{"compound": "epsilon-indium monoselenide", "system": "free holes", "method": "HSE06 + spin-orbit coupling", "Seebeck coefficient at 900 K and a carrier concentration of 1e+18 cm⁻³ [μV K⁻¹]": 558, "Seebeck coefficient at 900 K and a carrier concentration of 1e+19 cm⁻³ [μV K⁻¹]": 362, "Seebeck coefficient at 900 K and a carrier concentration of 1e+20 cm⁻³ [μV K⁻¹]": 173}
{"compound": "monoclinic Ba6BiP3", "space_group": "P2_1/m, #11", "system": "electrons in the conduction band", "method": "r2SCAN + spin-orbit coupling", "remark": "The undoped crystal's own electrons and holes change the coefficient by 10 μV/K or more up to 10¹⁸ per cm³ at 600 K and up to 10¹⁹ at 900 K, and the second set's often at heavier doping and lower temperature too. Those values, of which some even have their sign reversed, hang on the gap, and on giving electrons and holes the same relaxation time. r2SCAN usually makes a gap too narrow. HSE06 gives these bands a gap of 0.78 eV", "Seebeck coefficient at 900 K and a carrier concentration of 1e+18 cm⁻³ [μV K⁻¹]": 121, "Seebeck coefficient at 900 K and a carrier concentration of 1e+19 cm⁻³ [μV K⁻¹]": -152, "Seebeck coefficient at 900 K and a carrier concentration of 1e+20 cm⁻³ [μV K⁻¹]": -285, "Seebeck coefficient at 900 K and a carrier concentration of 1e+21 cm⁻³ [μV K⁻¹]": -110}
{"compound": "tetragonal Cs2In3", "space_group": "I4/mmm, #139", "system": "free holes", "method": "HSE06 + spin-orbit coupling", "Seebeck coefficient at 900 K and a carrier concentration of 1e+18 cm⁻³ [μV K⁻¹]": -118, "Seebeck coefficient at 900 K and a carrier concentration of 1e+19 cm⁻³ [μV K⁻¹]": -97, "Seebeck coefficient at 900 K and a carrier concentration of 1e+20 cm⁻³ [μV K⁻¹]": 105, "Seebeck coefficient at 900 K and a carrier concentration of 1e+21 cm⁻³ [μV K⁻¹]": 85}
{"compound": "orthorhombic ordered In0.2Al0.8Sb", "space_group": "Imm2, #44", "system": "free holes", "method": "r2SCAN + spin-orbit coupling", "Seebeck coefficient at 900 K and a carrier concentration of 1e+18 cm⁻³ [μV K⁻¹]": 578, "Seebeck coefficient at 900 K and a carrier concentration of 1e+19 cm⁻³ [μV K⁻¹]": 389, "Seebeck coefficient at 900 K and a carrier concentration of 1e+20 cm⁻³ [μV K⁻¹]": 204, "Seebeck coefficient at 900 K and a carrier concentration of 1e+21 cm⁻³ [μV K⁻¹]": 75}
{"compound": "triclinic Sr4Hf3TiO12", "space_group": "P-1, #2", "system": "free holes", "method": "HSE06 + spin-orbit coupling", "Seebeck coefficient at 900 K and a carrier concentration of 1e+18 cm⁻³ [μV K⁻¹]": 866, "Seebeck coefficient at 900 K and a carrier concentration of 1e+19 cm⁻³ [μV K⁻¹]": 668, "Seebeck coefficient at 900 K and a carrier concentration of 1e+20 cm⁻³ [μV K⁻¹]": 470, "Seebeck coefficient at 900 K and a carrier concentration of 1e+21 cm⁻³ [μV K⁻¹]": 274}
{"compound": "Bi3ScO6", "space_group": "P21/c", "system": "holes", "method": "r2SCAN + spin-orbit coupling", "Seebeck coefficient at 900 K and a carrier concentration of 1e+18 cm⁻³ [μV K⁻¹]": 779, "Seebeck coefficient at 900 K and a carrier concentration of 1e+19 cm⁻³ [μV K⁻¹]": 580, "Seebeck coefficient at 900 K and a carrier concentration of 1e+20 cm⁻³ [μV K⁻¹]": 383, "Seebeck coefficient at 900 K and a carrier concentration of 1e+21 cm⁻³ [μV K⁻¹]": 190}
{"compound": "tetragonal Zn2GeSiAs4", "space_group": "I-4, #82", "system": "free holes", "method": "HSE06 + spin-orbit coupling", "Seebeck coefficient at 900 K and a carrier concentration of 1e+18 cm⁻³ [μV K⁻¹]": 629, "Seebeck coefficient at 900 K and a carrier concentration of 1e+19 cm⁻³ [μV K⁻¹]": 432, "Seebeck coefficient at 900 K and a carrier concentration of 1e+20 cm⁻³ [μV K⁻¹]": 247, "Seebeck coefficient at 900 K and a carrier concentration of 1e+21 cm⁻³ [μV K⁻¹]": 109}
{"compound": "orthorhombic potassium cadmium trichloride", "space_group": "Pnma, #62", "system": "electrons in the conduction band", "method": "HSE06 + spin-orbit coupling", "Seebeck coefficient at 900 K and a carrier concentration of 1e+18 cm⁻³ [μV K⁻¹]": -526, "Seebeck coefficient at 900 K and a carrier concentration of 1e+19 cm⁻³ [μV K⁻¹]": -329, "Seebeck coefficient at 900 K and a carrier concentration of 1e+20 cm⁻³ [μV K⁻¹]": -148}
{"compound": "Na3TaF8", "space_group": "C2/c", "system": "electrons", "method": "r2SCAN + spin-orbit coupling", "remark": "The electrons are so heavy that they may hop rather than move in bands, which the calculation assumes", "Seebeck coefficient at 900 K and a carrier concentration of 1e+18 cm⁻³ [μV K⁻¹]": -809, "Seebeck coefficient at 900 K and a carrier concentration of 1e+19 cm⁻³ [μV K⁻¹]": -611, "Seebeck coefficient at 900 K and a carrier concentration of 1e+20 cm⁻³ [μV K⁻¹]": -412, "Seebeck coefficient at 900 K and a carrier concentration of 1e+21 cm⁻³ [μV K⁻¹]": -208}
{"compound": "rhombohedral SrGa2Sb2O7", "space_group": "R32, #155", "system": "electrons in the conduction band", "method": "HSE06 + spin-orbit coupling", "Seebeck coefficient at 900 K and a carrier concentration of 1e+18 cm⁻³ [μV K⁻¹]": -702, "Seebeck coefficient at 900 K and a carrier concentration of 1e+19 cm⁻³ [μV K⁻¹]": -504, "Seebeck coefficient at 900 K and a carrier concentration of 1e+20 cm⁻³ [μV K⁻¹]": -305, "Seebeck coefficient at 900 K and a carrier concentration of 1e+21 cm⁻³ [μV K⁻¹]": -110}
{"compound": "Sr2GeN2", "space_group": "Cmce", "system": "electrons", "method": "HSE06 + spin-orbit coupling", "Seebeck coefficient at 900 K and a carrier concentration of 1e+18 cm⁻³ [μV K⁻¹]": -15, "Seebeck coefficient at 900 K and a carrier concentration of 1e+19 cm⁻³ [μV K⁻¹]": -22, "Seebeck coefficient at 900 K and a carrier concentration of 1e+20 cm⁻³ [μV K⁻¹]": -75, "Seebeck coefficient at 900 K and a carrier concentration of 1e+21 cm⁻³ [μV K⁻¹]": -63}
{"compound": "tetragonal cesium hydrosulfide", "space_group": "I4/m, #87", "system": "electrons in the conduction band", "method": "HSE06 + spin-orbit coupling", "Seebeck coefficient at 900 K and a carrier concentration of 1e+18 cm⁻³ [μV K⁻¹]": -617, "Seebeck coefficient at 900 K and a carrier concentration of 1e+19 cm⁻³ [μV K⁻¹]": -420, "Seebeck coefficient at 900 K and a carrier concentration of 1e+20 cm⁻³ [μV K⁻¹]": -234, "Seebeck coefficient at 900 K and a carrier concentration of 1e+21 cm⁻³ [μV K⁻¹]": -97}
{"compound": "monoclinic calcium gallogermanate", "space_group": "C2, #5", "system": "electrons in the conduction band", "method": "r2SCAN + spin-orbit coupling", "Seebeck coefficient at 900 K and a carrier concentration of 1e+18 cm⁻³ [μV K⁻¹]": -516, "Seebeck coefficient at 900 K and a carrier concentration of 1e+19 cm⁻³ [μV K⁻¹]": -320, "Seebeck coefficient at 900 K and a carrier concentration of 1e+20 cm⁻³ [μV K⁻¹]": -142}
{"compound": "monoclinic Y4N2Te2Se", "space_group": "C2/m, #12", "system": "electrons in the conduction band", "method": "r2SCAN + spin-orbit coupling", "remark": "The undoped crystal's own electrons and holes change the coefficient by 10 μV/K or more up to 10¹⁸ per cm³ at 600 K and up to 10¹⁹ at 900 K, and the second set's often at heavier doping and lower temperature too. Those values hang on the gap, and on giving electrons and holes the same relaxation time. r2SCAN usually makes a gap too narrow. HSE06 gives these bands a gap of 1.05 eV", "Seebeck coefficient at 900 K and a carrier concentration of 1e+18 cm⁻³ [μV K⁻¹]": -11, "Seebeck coefficient at 900 K and a carrier concentration of 1e+19 cm⁻³ [μV K⁻¹]": -402, "Seebeck coefficient at 900 K and a carrier concentration of 1e+20 cm⁻³ [μV K⁻¹]": -271, "Seebeck coefficient at 900 K and a carrier concentration of 1e+21 cm⁻³ [μV K⁻¹]": -75}
{"compound": "monoclinic cobalt phosphoselenide", "space_group": "P2_1/c, #14", "system": "free holes", "method": "r2SCAN + spin-orbit coupling", "remark": "The undoped crystal's own electrons and holes change the coefficient by 10 μV/K or more up to 10¹⁹ per cm³ at 600 K and up to 10²⁰ at 900 K, and the second set's often at heavier doping and lower temperature too. Those values hang on the gap, and on giving electrons and holes the same relaxation time. r2SCAN usually makes a gap too narrow. HSE06 gives these bands a gap of 0.92 eV", "Seebeck coefficient at 900 K and a carrier concentration of 1e+18 cm⁻³ [μV K⁻¹]": 98, "Seebeck coefficient at 900 K and a carrier concentration of 1e+19 cm⁻³ [μV K⁻¹]": 129, "Seebeck coefficient at 900 K and a carrier concentration of 1e+20 cm⁻³ [μV K⁻¹]": 184, "Seebeck coefficient at 900 K and a carrier concentration of 1e+21 cm⁻³ [μV K⁻¹]": 69}
{"compound": "monoclinic Hf3SnO8", "space_group": "P2, #3", "system": "electrons in the conduction band", "method": "r2SCAN + spin-orbit coupling", "Seebeck coefficient at 900 K and a carrier concentration of 1e+18 cm⁻³ [μV K⁻¹]": -671, "Seebeck coefficient at 900 K and a carrier concentration of 1e+19 cm⁻³ [μV K⁻¹]": -473, "Seebeck coefficient at 900 K and a carrier concentration of 1e+20 cm⁻³ [μV K⁻¹]": -280, "Seebeck coefficient at 900 K and a carrier concentration of 1e+21 cm⁻³ [μV K⁻¹]": -120}